DFT results

CdBiO2Cl (space group No. 11) was studied in r2SCAN, where its modulus of rigidity equals 14 GPa and its elastic modulus (E) equals 38 GPa. K5NO6H4 (space group No. 1) was studied in HSE06+D3, where its E_form equals -1.3 eV/atom. CoIr2Se4 (space group Fd-3m) was studied in r2SCAN+rVV10, where its D_calc equals 9.14 g/cm³, its E_compound − E_competing phases equals 30 meV atom⁻¹ and its cohesive energy equals 4.75 eV/atom. Within WC, rock-salt ZrN (space group Fm-3m) (-2.25% biaxial strain in the (001) plane, other dimensions held) (remark: without LO-TO splitting) is found to have a maximum zone-center phonon frequency (no LO-TO splitting) of 570 1/cm. Within PET-OMAD-S (machine-learned potential), sodium zinc phosphide (NaZnP) (space group No. 129) is found to have a polycrystalline shear modulus in the Voigt-Reuss-Hill approximation of 27.06 GPa, a Hill-averaged Young's modulus of 67.86 GPa, an elastic stiffness coefficient c11 of 105.5 GPa, an elastic stiffness coefficient c12 of 21.93 GPa, an elastic stiffness coefficient c13 of 23.27 GPa and an elastic stiffness coefficient c33 of 71.87 GPa. ordered In0.5Al0.5P (space group No. 33) was studied in r2SCAN, where its E_form equals -0.6 eV/atom. titanium tungsten nitride (TiWN2) (space group No. 187) (using the HfWN2 cell parameters) was studied in PBEsol, where its average distance from each atom to its closest neighbor equals 2.201 angstrom and its avg. NN distance at the Ti site (6 neighbors) equals 2.295 angstrom. Within r2SCAN+rVV10, barium yttrium copper telluride (BaYCuTe3) (space group No. 63) is found to have a net spin moment of 0.0 μB/atom. Within r2SCAN+U with independent particles and HSE06's gap, where absorption reaches 1 per μm, Li3Mn2O5 (space group P-1) (gap: HSE06, wavelength: 589, thickness: 500) (remark: by direct transitions alone, 0.46 eV above the indirect gap) is found to have an absorption onset (α = 1 μm⁻¹) of 2.54 eV. ordered Sc0.5Al0.5N (space group No. 129) was studied in r2SCAN, where its lattice parameter a equals 3.081 angstrom, its unit-cell parameter c equals 8.440 angstrom, its D_calc equals 4.143 g/cm³, its average distance from each atom to its closest neighbor equals 2.007 angstrom, its shortest Sc nearest-neighbour distance equals 2.130 angstrom and its longest center-to-vertex distance in the Sc coordination polyhedron equals 2.335 angstrom. In the lab, AlRu (Pm-3m) shows a bulk modulus of 208 GPa. Within PBEsol, B2 AlRu (space group No. 221) is found to have a bulk modulus of 221 GPa. cesium nickel fluoride (Cs2NiF6) (space group No. 225) was studied in LAK, where its cell volume per atom equals 19 Å³/atom. ordered In0.5Al0.5As0.5Sb0.5 (space group No. 6) was studied in LDA, where its Debye temperature from elastic constants equals 261.7 K. Ru2IrNi intermetallic (space group No. 187) was studied in PET-OMAD-S (machine-learned potential) (remark: without LO-TO splitting), where its maximum zone-center phonon frequency (no LO-TO splitting) equals 259 1/cm. ZrTiN2I2 (space group Pmm2) was studied in HSE06, where its calculated energy band gap equals 1.3 eV. Within PBEsol, tantalum vanadium oxide (TaVO5) (space group No. 62) ((001) biaxial strain, ε = -2.4%) is found to have a conduction-band effective mass of 0.71 m_e.